First-principles data

Ni3PtS4 (Fmmm) by PBEsol → cell volume 512.5 Å³, number of formula units Z 4
USn (No. 221) by MACE-MPA-0 (machine-learned potential) → volume of the unit cell (2 atoms) 52.00 Å³
LiScS2 (I-42d) by HSE06 → volume of the unit cell (Z = 4) 367.0 Å³
W₂SiGe (No. 10) by HSE06 → unit-cell volume 59.37 Å³, number of formula units Z 1
TaW₄Mo₄ (No. 139) by r2SCAN → conventional cell volume 287.6 Å³, number of formula units Z 2
bismuth antimonate (No. 115) by PBE → unit cell volume 79.79 Å³, number of atoms in the cell 6, volume per atom 13.30 Å³
ThNiAl (No. 189) by r2SCAN → volume of the conventional unit cell 174.0 Å³, number of formula units Z 3, volume per atom 19.33 Å³
arsenious oxide (No. 132) by PET-MAD-S 1.6 (machine-learned potential) → volume of the unit cell (Z = 2) 124.7 Å³
Re4CoNiSn6 (Immm) by r2SCAN → unit cell volume 462.7 Å³, number of formula units Z 2
Fe5Ir (Cmmm) by PBEsol → unit cell volume 141.2 Å³, number of formula units Z 2, volume per atom 11.76 Å³
Ni₃ZnAl₂ (No. 123) by PBEsol → unit cell volume 69.84 Å³, number of formula units Z 1, volume per atom 11.64 Å³
CdAu₅Zn₂ (No. 139) by PBEsol → unit cell volume 266.4 Å³, number of formula units Z 2
Sc₂Zr₃Si₃ (No. 193) by r2SCAN → unit-cell volume (16 atoms) 305.6 Å³, volume per atom 19.10 Å³
VSn₃S₇Te (No. 160) by PBE → cell volume (hexagonal axes) 886.2 Å³, number of atoms in the cell 36
ordered Ge₀.₂₅Si₀.₇₅ (No. 8) by Tersoff (force field) → unit cell volume 544.3 Å³, number of atoms in the cell 24, volume per atom 22.68 Å³
ordered Hf₀.₅Zr₀.₅O₂ (No. 19) by r2SCAN → volume of the conventional unit cell (24 atoms) 268.1 Å³
Cs₂TaNbO₆ (No. 25) by PBEsol → unit cell volume 177.0 Å³, number of formula units Z 1
EuHgSnS₄ (No. 40) by r2SCAN+rVV10 → unit cell volume 698.9 Å³, number of atoms in the cell 28
SrLa3Sb2 (P4/nmm) by PBE → cell volume (Z = 2) 408.0 Å³
MoGeSi (No. 107) by PET-OMat-S (machine-learned potential) → unit-cell volume (6 atoms) 86.68 Å³, volume per atom 14.45 Å³
Zn₂PtO₄ (No. 13) by r2SCAN → cell volume V (28 atoms) 312.2 Å³
Nb₃Si₂ (No. 127) by r2SCAN → volume of the unit cell 158.7 Å³, number of formula units Z 2
AgPtAuO2 (P-3m1) by r2SCAN → cell volume 151.3 Å³, number of formula units Z 2
CaYTeSe (No. 8) by r2SCAN → unit cell volume (Z = 2) 220.3 Å³, volume per atom 27.54 Å³